Computed values

We ran r²SCAN shifted to the HSE06 gap on ZnCrPa2O8 (space group #12) and found that its calculated onset above band gap is 0.12 eV, its onset of direct absorption at 10 per μm is 3.16 eV, its direct absorption at 589 nm is 0.00 per μm and its efficiency of an ideal solar cell 0.5 μm thick by direct absorption is 10.7 %.
We ran r²SCAN+rVV10 shifted to the HSE06 gap on MgBeTe2 (space group #31) and found that its calculated onset above band gap is 1.03 eV, its onset of direct absorption at 10 per μm is 4.16 eV, its direct absorption at 589 nm is 0.00 per μm and its efficiency of an ideal solar cell 0.5 μm thick by direct absorption is 0.5 %.
When GaSe2 (space group #1) is calculated with r²SCAN+rVV10 shifted to the HSE06 gap, the calculated onset above band gap is 0.07 eV, the onset of direct absorption at 10 per μm is 2.55 eV, the direct absorption at 589 nm is 4.8 per μm and the efficiency of an ideal solar cell 0.5 μm thick by direct absorption is 27.4 %.
We ran r²SCAN shifted to the HSE06 gap on K2In3 (space group #139) and found that its calculated onset above band gap is 0.33 eV, its onset of direct absorption at 10 per μm is 1.05 eV, its direct absorption at 589 nm is 83 per μm and its efficiency of an ideal solar cell 0.5 μm thick by direct absorption is 10.9 %.
When C16H14Br2CuN2O4 (space group #15) is calculated with r²SCAN+rVV10 shifted to the HSE06 gap, the calculated onset above band gap is 0.17 eV, the onset of direct absorption at 10 per μm is 3.57 eV, the direct absorption at 589 nm is 0.00 per μm and the efficiency of an ideal solar cell 0.5 μm thick by direct absorption is 2.9 %.
We ran r²SCAN+rVV10 shifted to the HSE06 gap on Ba6Te3SeS2 (space group #12) and found that its calculated onset above band gap is 0.37 eV, its onset of direct absorption at 10 per μm is 3.01 eV, its direct absorption at 589 nm is 0.00 per μm and its efficiency of an ideal solar cell 0.5 μm thick by direct absorption is 7.0 %.
When IrSeCl (space group P3m1) is calculated with r²SCAN+rVV10 shifted to the HSE06 gap, the calculated onset above band gap is 0.07 eV, the onset of direct absorption at 10 per μm is 2.84 eV, the direct absorption at 589 nm is 0.00 per μm and the efficiency of an ideal solar cell 0.5 μm thick by direct absorption is 9.5 %.
When Rb2PtS2 (space group #71) is calculated with r²SCAN+rVV10 shifted to the HSE06 gap, the calculated onset above band gap is 0.69 eV, the onset of direct absorption at 10 per μm is 3.48 eV, the direct absorption at 589 nm is 0.00 per μm and the efficiency of an ideal solar cell 0.5 μm thick by direct absorption is 2.5 %.
We ran r²SCAN+rVV10 shifted to the HSE06 gap on Pd2Te3 (space group #59) and found that its calculated onset above band gap is 0.56 eV, its onset of direct absorption at 10 per μm is 1.30 eV, its direct absorption at 589 nm is 31 per μm and its efficiency of an ideal solar cell 0.5 μm thick by direct absorption is 11.1 %.
When K3Sc2CrSe6 (space group #12) is calculated with r²SCAN+rVV10 shifted to the HSE06 gap, the calculated onset above band gap is 0.17 eV, the direct absorption at 589 nm is 0.00 per μm and the efficiency of an ideal solar cell 0.5 μm thick by direct absorption is 17.5 %.
When C16H10O2S (space group P-1) is calculated with r²SCAN+rVV10 shifted to the HSE06 gap, the calculated onset above band gap is 0.09 eV, the onset of direct absorption at 10 per μm is 2.52 eV, the direct absorption at 589 nm is 0.00 per μm and the efficiency of an ideal solar cell 0.5 μm thick by direct absorption is 11.2 %.
When Rb2InP (space group Amm2) is calculated with r²SCAN+rVV10 shifted to the HSE06 gap, the calculated onset above band gap is 0.04 eV, the direct absorption at 589 nm is 14 per μm and the efficiency of an ideal solar cell 0.5 μm thick by direct absorption is 22.2 %.
We ran r²SCAN+rVV10 shifted to the HSE06 gap on K2NbBr2Cl4 (space group #12) and found that its calculated onset above band gap is 0.37 eV, its onset of direct absorption at 10 per μm is 1.77 eV, its direct absorption at 589 nm is 0.20 per μm and its efficiency of an ideal solar cell 0.5 μm thick by direct absorption is 10.2 %.
When ZnPdP2O7 (space group Imma) is calculated with r²SCAN shifted to the HSE06 gap, the calculated onset above band gap is 1.88 eV, the onset of direct absorption at 10 per μm is 5.04 eV, the direct absorption at 589 nm is 0.00 per μm and the efficiency of an ideal solar cell 0.5 μm thick by direct absorption is 2.2 %.
We ran r²SCAN+rVV10 shifted to the HSE06 gap on RbCuI2Br6 (space group #2) and found that its calculated onset above band gap is 0.09 eV, its onset of direct absorption at 10 per μm is 0.90 eV and its efficiency of an ideal solar cell 0.5 μm thick by direct absorption is 24.5 %.
When Cs2PuS3 (space group #11) is calculated with r²SCAN+rVV10 shifted to the HSE06 gap, the calculated onset above band gap is 0.03 eV, the direct absorption at 589 nm is 7.2 per μm and the efficiency of an ideal solar cell 0.5 μm thick by direct absorption is 29.3 %.